First-principles data

Within r2SCAN, Mo₂PS₂ (P6₃/mmc) is found to have a total magnetic moment of 0.00 μB per formula unit.

Within r2SCAN, Ba₂WS₅ (P2₁/c) is found to have a total spin moment of 0.00 μB per formula unit.

MnO (R3m) was studied in r2SCAN (remark: not the ground state), where its total spin moment equals 5.0 μB per formula unit.

Within r2SCAN+rVV10, K2PaF7 (C2/c) is found to have a total spin moment of 0.00 μB/formula unit.

Within r2SCAN+rVV10, CsNO₃ (Pmmn) is found to have a total magnetic moment of 0.00 μB per formula unit.

Na2V3O6F5 (Cc) was studied in r2SCAN, where its magnetic moment per formula unit equals 0.00 μB.

Fe₂GeO₅ (C2/c) was studied in r2SCAN, where its total spin moment equals 0.00 μB per formula unit.

Within r2SCAN, Pd5Cd2In2 (I4/mmm) is found to have a total spin moment of 0.00 μB/formula unit.

Within r2SCAN+rVV10, KZr₂Se₄ (Pnma) is found to have a total spin moment per formula unit of 0.00 μB.

Li₃TbP₂ (P3̄m1) was studied in r2SCAN (remark: 4f moments left out), where its magnetic moment equals 0.00 μB per formula unit.

TiNbCu4 (F-43m) was studied in PBEsol (remark: doubtful; another spin order may be lower), where its total magnetic moment per formula unit equals 2.50 μB.

Within r2SCAN, YMo₂N₃ (P2₁/c) is found to have a net magnetic moment of 0.00 μB per formula unit.